Simulation summary

- monoclinic HfO2 (space group P21/c), Y on Hf's site: HSE06 hybrid DFT (remark: the host may rearrange around Y_Hf(+1); shallow levels aren't counted) highest stable charge state 1 e
- diamond cubic Si (space group Fd-3m), Al on Si's site next to interstitial Fe: HSE06 hybrid DFT (remark: shallow levels aren't counted) highest stable charge state 1 e, lowest stable net charge 0 e